Calculated properties

| Crystal | Symmetry | Theory | Result |
|---|---|---|---|
| HoPdSb | P6$_3$mc, hexagonal | r2SCAN | cell volume V 133.0 Å³; number of formula units Z 2 |
| PdSe$_2$F | C222$_1$, orthorhombic | r2SCAN | unit-cell volume 305.1 Å³; number of formula units Z 4 |
| AcI$_3$ | P6$_3$/m, hexagonal | r2SCAN+rVV10 | unit-cell volume (8 atoms) 334.5 Å³; volume per atom 41.81 Å³ |
| KLi$_2$Bi | Pmmn, orthorhombic | r2SCAN+rVV10 | unit cell volume 227.7 Å³; number of formula units Z 2 |
| Nb2CuAl3 | P4332 | r2SCAN | unit-cell volume (Z = 4) 361.4 Å³ |
| ZrWN2 | P-6m2 | PBE | unit cell volume 44.52 Å³; number of formula units Z 1 |
| Ag$_3$Bi$_2$SbSe$_6$ | P$\bar{3}$m1, trigonal | r2SCAN | unit cell volume (Z = 1) 293.9 Å³ |
| Y$_6$MnS$_8$ | Fm$\bar{3}$m, cubic | r2SCAN | volume of the unit cell (Z = 4) 1324 Å³ |
| Sc$_4$Ti$_4$SiGe$_3$ | I4mm, tetragonal | r2SCAN+SOC | cell volume V 441.6 Å³; number of formula units Z 2 |
| RbC8 | Fddd | r2SCAN | cell volume V (72 atoms) 961.2 Å³; volume per atom 13.35 Å³ |
| ScTlS$_2$ | P6$_3$/mmc, hexagonal | PBE | unit cell volume 187.9 Å³; number of formula units Z 2 |
| LiH | P6$_3$/mmc, hexagonal | r2SCAN | volume of the conventional unit cell (4 atoms) 37.48 Å³; volume per atom 9.370 Å³ |
| ordered Si$_{1.5}$Ge$_{1.5}$N$_4$ | C2, monoclinic | MACE-MPA-0 (machine-learned potential) | conventional cell volume (28 atoms) 300.2 Å³ |
| NbWS4 | P-6m2 | GFN1-xTB (tight binding) | unit cell volume (6 atoms) 100.7 Å³ |
| Pd4ZnAs | Pnma | r2SCAN | cell volume (24 atoms) 363.4 Å³; volume per atom 15.14 Å³ |
| wurtzite BeSe | P63mc | PBEsol | unit cell volume (4 atoms) 67.73 Å³ |
| SrAgVF6 | P-31c | PBE+U | volume of the unit cell (18 atoms) 296.6 Å³ |
| A15 V$_3$Sn | Pm$\bar{3}$n, cubic | CHGNet 0.3.0 (machine-learned potential) | unit-cell volume (8 atoms) 122.8 Å³ |
| TiSiRu$_2$ | P4/mmm, tetragonal | PBE | unit cell volume 54.05 Å³; number of atoms in the cell 4 |
| Sc4CN3 | Pm-3m | PBE | unit cell volume (8 atoms) 94.39 Å³; volume per atom 11.80 Å³ |
| Li$_{12}$HgCd$_5$S$_{12}$ | C2, monoclinic | r2SCAN+rVV10 | unit-cell volume (Z = 2) 1164 Å³ |
| VIrNiSi$_3$ | R3m, rhombohedral | PBEsol | unit cell volume (hexagonal axes) 255.6 Å³; number of formula units Z 3 |
| wurtzite GaN | P63mc | r2SCANh | unit cell volume (Z = 2) 45.12 Å³ |
| GaNbO$_4$ | C2/m, monoclinic | r2SCAN | cell volume V 298.6 Å³; number of atoms in the cell 24 |